Simulation summary

Ta$_{4}$Nb$_{3}$Au in Pmmm, no. 47
functional: r²SCAN
remark: metallic, and in good metals electrons carry most of the heat
B/G ratio: 3.08
speed of longitudinal sound waves: 4.50 km s⁻¹
shear-wave speed c$_{s}$: 2.14 km s⁻¹
average sound velocity: 2.41 km s⁻¹
Debye characteristic temperature: 275 K
theoretical minimum κ$_{L}$: 0.72 W/(m K)

TiPd$_{6}$Au$_{5}$ in Cmmm, no. 65
functional: r²SCAN
interband contribution to ε$_{2}$ at 0.5 eV: 66
interband contribution to ε$_{2}$ at 0.75 eV: 48
interband contribution to ε$_{2}$ at 1 eV: 40
interband contribution to ε$_{2}$ at 1.25 eV: 40
interband contribution to ε$_{2}$ at 1.5 eV: 43
interband contribution to ε$_{2}$ at 2 eV: 28